r2SCAN+rVV10 predicts that a (110) slab of BaAs3 in No. 12 (outermost layer As, subsurface Ba) has a work function φ of 3.55 eV.

r2SCAN+rVV10 gives the (001) surface of CsSc3O2N2 in P21/m a work function φ of 1.78 eV.

r2SCAN predicts that a (11-24) slab of TmScIn in No. 194 has a work function φ of 3.67 eV.

r2SCAN predicts that a (10-10) slab of Nb5Ge3B in No. 193 has a work function φ of 4.59 eV.

r2SCAN+D3(BJ)-ATM predicts that a (10-10) slab of La6AlTe2 in No. 189 (t_film = 7.5 Å) has a work function φ of 2.91 eV.

r2SCAN predicts that a (11-3) slab of Zr5Ge2 in No. 15 has a work function φ of 3.73 eV.

PBEsol predicts that the (11-20) surface of CoAgCu2 in R3m (5.2 Å film) has a work function φ of 4.42 eV.

r2SCAN predicts that the (100) surface of Mg3Cr2Al18 in Fd-3m (ending in 4 Al over Al) has a work function φ of 4.27 eV.

r2SCAN predicts that the (100) surface of Ta2Si in Pnma (ending in Ta over Ta) has a work function φ of 4.43 eV.

HSE06 predicts that a (010) slab of HfPdSi in No. 11 (t_film = 5.8 Å) has a work function φ of 4.39 eV.

LDA predicts that a (100) slab of TiTa in No. 129 (t_film = 4.9 Å) has a work function φ of 3.80 eV.

r2SCAN predicts that the (110) surface of Ca5Pd2Au in I4/mcm (ending in half a plane of Pd over Ca4Pd2) has a work function φ of 3.09 eV.

r2SCAN gives a (10-14) slab of Ba6Ga5O in No. 167 (outermost layer Ba, subsurface Ba) a work function φ of 2.13 eV.

r2SCAN+rVV10 gives a (010) slab of Nb3WSe2S6 in No. 44 (outermost layer 2 S, subsurface NbW) a work function φ of 6.16 eV.

r2SCAN predicts that the (401) surface of Mg5Ag4Ga2 in Pbam has a work function φ of 3.99 eV.

r2SCAN+SOC predicts that the (010) surface of Pd2B in Pnnm (10.2 Å film) has a work function φ of 4.51 eV.

r2SCAN gives the (10-10) surface of Tb2RhAl3 in P63/mmc a work function φ of 3.14 eV.

r2SCAN predicts that a (10-11) slab of PtGaO2 in No. 166 (outermost layer O, subsurface Ga) has a work function φ of 7.78 eV.

r2SCAN predicts that a (001) slab of LaMg8Al4 in No. 139 has a work function φ of 4.11 eV.

r2SCAN+rVV10 predicts that the (100) surface of AgTe2 in Pa-3 has a work function φ of 4.99 eV.

r2SCAN predicts that the (10-11) surface of TaCr2 in P63/mmc (ending in half a plane of Cr over 2 Cr) has a work function φ of 4.22 eV.

PBEsol gives a (210) slab of LuCoC in No. 14 (non-spin-polarized) a work function φ of 2.68 eV.

PBEsol predicts that a (110) film of W2PtPd3 (about 9 Å thick (on the ordered crystal's own axes), with Cu for the outermost Pd) has a work function φ of 5.01 eV.

r2SCAN predicts that a (311) slab of cubic Laves phase TiCr2 (outermost layer a half-occupied layer of Cr, subsurface Ti) has a work function φ of 4.05 eV.